Calculations on Zn2Sr2Sb2O (P6_3/mmc) with DFT (r2SCAN) yield a mh (∥ ab) of 0.24 m0 and a hole mass parallel to the c-axis of 1.2 m0.

With DFT (r2SCAN), we obtain for thallium silver vanadium sulfide (TlAg2VS4) (I-42m) a mh (∥ ab) of 0.49 m0 and a hole mass parallel to the c-axis of 0.25 m0.

With DFT (r2SCAN), we obtain for strontium yttrium manganese sulfide (Sr2YMnS5) (Cmc2_1) an a-axis hole effective mass of 1.8 m0, a hole effective mass along the b axis of 4.8 m0 and a hole mass parallel to the c-axis of 12 m0.

Calculations on MgCoO2H2Cl2 (P3m1) with r2SCAN+U+rVV10 yield a mh (∥ ab) of 1.7 m0.

With r2SCAN+U, we obtain for V2O3 (vanadium sesquioxide) (Pbca) a hole effective mass along the b axis of 4.3 m0 and an a-axis hole effective mass of 5.5 m0.

Calculations on C20H10Cl2N2O2 (dichloroquinacridone) (P-1) with r2SCAN+rVV10 yield an effective mass of holes at an angle of 3° to [1−10] of 6.5 m0 and an effective mass of holes at an angle of 21° to [110] of 17 m0.

With DFT (r2SCAN), we obtain for ordered Sr0.5Ca0.5AlSiN3 (P1) a m* of holes at 27° from the c-axis of 0.64 m0, a mh* (27° from b*) of 1.9 m0 and an effective mass of holes at 7° to the bc-plane normal of 4.9 m0.

With r2SCAN+rVV10, we obtain for RbSrBiCl6 (P-31c) a mh (∥ ab) of 24 m0 and a hole mass parallel to the c-axis of 30 m0.

With r2SCAN+rVV10, we obtain for AlTe (C2/m) an effective mass of holes at an angle of 9° to [10−1] of 0.22 m0, an effective mass of holes at an angle of 17° to [101] of 0.96 m0 and a hole effective mass along the b axis of 1.1 m0.

Calculations on sodium terbium zirconium selenide (Na2Tb2ZrSe6) (C2/m) with r2SCAN+rVV10 yield a hole effective mass along the b axis of 0.42 m0, an a-axis hole effective mass of 0.48 m0 and an effective hole mass along the ab-plane normal of 4.5 m0.

With r2SCAN+rVV10, we obtain for C12H18IN (P2_1) a hole effective mass along the b axis of 8.0 m0, a m* of holes at 10° from the c-axis of 17 m0 and an effective mass of holes at 10° to the bc-plane normal of 43 m0.

Calculations on Rb3BrCl2 (Immm) with r2SCAN+rVV10 yield a hole effective mass along the b axis of 2.5 m0, an a-axis hole effective mass of 3.0 m0 and a hole mass parallel to the c-axis of 28 m0.

With r2SCAN+U, we obtain for CoTiP2O8 (P-1) an effective mass of holes at 17° to the bc-plane normal of 47 m0.

With r2SCAN+rVV10, we obtain for C8H4Br3N (P2_1/c) a hole mass parallel to the c-axis of 5.0 m0 and a hole effective mass along the b axis of 19 m0.

With DFT (r2SCAN), we obtain for sodium strontium tantalum oxide (NaSr3TaO6) (R-3c) a mh (∥ ab) of 4.5 m0 and a hole mass parallel to the c-axis of 3.5 m0.

Calculations on SrCu(CO3)2 (P-1) with DFT (r2SCAN) yield an a-axis hole effective mass of 1.5 m0, an effective mass of holes at an angle of 3° to [1−1−1] of 6.6 m0 and an effective mass of holes at an angle of 15° to [01−1] of 36 m0.

With DFT (r2SCAN), we obtain for MgP2O6 (magnesium metaphosphate) (C2/c) a hole mass parallel to the c-axis of 2.1 m0, a hole effective mass along the b axis of 8.8 m0 and a hole effective mass along a* of 14 m0.

Calculations on CdV2O2F8 (P-1) with r2SCAN+rVV10 yield an effective mass of holes at an angle of 8° to [110] of 3.5 m0, an effective mass of holes at an angle of 11° to [1−1−1] of 21 m0 and an effective mass of holes at an angle of 10° to [01−1] of 42 m0.

With r2SCAN+U+rVV10, we obtain for Mn2Tl3GeCl9 (P-3m1) a mh (∥ ab) of 0.98 m0 and a hole mass parallel to the c-axis of 3.3 m0.

With DFT (r2SCAN), we obtain for thallium barium oxide (Tl4Ba3O9) (R3) a mh (∥ ab) of 1.6 m0 and a hole mass parallel to the c-axis of 3.0 m0.

Calculations on thallium calcium magnesium chloride (Tl2CaMgCl6) (C2/m) with r2SCAN+rVV10 yield a hole effective mass along the b axis of 1.9 m0, an effective mass of holes at 17° to the bc-plane normal of 2.6 m0 and a m* of holes at 17° from the c-axis of 4.4 m0.

Calculations on lithium magnesium indium fluoride (LiMgInF6) (P4_2nm) with DFT (r2SCAN) yield a mh (∥ ab) of 3.8 m0 and a hole mass parallel to the c-axis of 4.6 m0.

With r2SCAN+rVV10, we obtain for scandium gallium telluride (ScGaTe3) (Pnma) a hole effective mass along the b axis of 0.16 m0, an a-axis hole effective mass of 1.6 m0 and a hole mass parallel to the c-axis of 3.7 m0.

Calculations on C14H12CoN4 (C2/c) with r2SCAN+rVV10 yield a hole effective mass mh* at 3° from [100] of 0.87 m0, a mh* (3° from c*) of 6.3 m0 and a hole effective mass along the b axis of 7.7 m0.